First-principles data

* NaSe (P6₃/mmc): r2SCAN+rVV10 volume of the unit cell 197.7 Å³, number of atoms in the cell 8
* YAg₂Si₂ (I4/mmm): WC volume of the unit cell 179.7 Å³, number of formula units Z 2
* Ca2LaNi4Al2 (C2/m): DFT (r2SCAN) volume of the unit cell 342.9 Å³, number of formula units Z 2
* Sb6S2Se3Te4 (Cm): PET-OMat-S+D3(BJ) (machine-learned potential) volume of the unit cell 845.6 Å³, number of formula units Z 2, volume per atom 28.19 Å³
* TaNbCo₄ (P3̄m1): MACE-MPA-0 (machine-learned potential) volume of the unit cell 153.7 Å³, number of atoms in the cell 12
* Mg₂SeS (Pmc2₁): DFT (r2SCAN) volume of the unit cell 194.5 Å³, number of formula units Z 2
* AgCuIn₂SeSTe₂ (P1): DFT (PBEsol) volume of the unit cell (8 atoms) 218.9 Å³
* InGa2Al2Sb5 (I-4m2): PBEsol0 volume of the unit cell 587.3 Å³, number of formula units Z 2
* PtBeZn (P4/nmm): DFT (r2SCAN) volume of the unit cell 74.16 Å³, number of formula units Z 2, volume per atom 12.36 Å³
* SrCa₂In₂As₄ (C2/m): DFT (r2SCAN) volume of the unit cell 525.0 Å³, number of atoms in the cell 18
* AgNiCoO₄ (P2₁): HSEsol volume of the unit cell 312.5 Å³, number of formula units Z 4
* Ca₂MnMoO₆ (P2₁/c): r2SCAN+U volume of the unit cell (Z = 2) 238.2 Å³
* VNi₃ (I4/mmm): DFT (r2SCAN) volume of the unit cell (Z = 4) 174.2 Å³
* (NH4)2TcCl6 (Fm-3m): r2SCAN+rVV10 volume of the unit cell 931.6 Å³, number of atoms in the cell 68
* PtPdSi₂ (P2₁/m): DFT (PBEsol) volume of the unit cell (8 atoms) 118.5 Å³, volume per atom 14.81 Å³
* Y3Sc2InN6 (C2/m): DFT (PBEsol) volume of the unit cell (Z = 2) 312.9 Å³
* Fe3Ni3Zn2C2 (Fmmm): DFT (PBEsol) volume of the unit cell (Z = 4) 410.3 Å³
* CoSb₆Te₂ (P6̄2m): PET-OMat-S (machine-learned potential) volume of the unit cell (9 atoms) 243.1 Å³
* pyrochlore Pb₂Ta₂O₇: DFT (PBE) volume of the unit cell 1263 Å³, number of formula units Z 8
* ScNbCo₂Sb₂ (I4̄2d): DFT (PBE) volume of the unit cell 434.2 Å³, number of atoms in the cell 24, volume per atom 18.09 Å³
* Hf₃Zr₂WN₆ (P3m1): SOGGA11 volume of the unit cell 136.3 Å³, number of formula units Z 1
* CsAuF4 (Immm): SevenNet-0 (machine-learned potential) volume of the unit cell (24 atoms) 497.2 Å³
* Ir₂FeAl (P4/mmm): DFT (r2SCAN) volume of the unit cell 54.04 Å³, number of atoms in the cell 4, volume per atom 13.51 Å³
* SnClF3 (I4mm): r2SCAN+rVV10 volume of the unit cell 187.3 Å³, number of atoms in the cell 10